First-principles data

| crystal | symmetry | method | energy of formation [eV per atom] | experiment |
|---|---|---|---|---|
| RbAgF2 | Pa-3 | r²SCAN | -1.9 | - |
| AlCuPt₂ | I4̄m2 | AM05 | -0.5 | - |
| rock salt germanium monosulfide | - | rev-vdW-DF2 | -0.4 | GeS (orthorhombic, Pnma): formation enthalpy -69 kJ/mol, or -0.358 eV/atom |
| silver iodide (AgI) | Fm3̄m | HSEsol | -0.3 | AgI (phase not stated): formation enthalpy -0.3205 eV/atom (298 K) |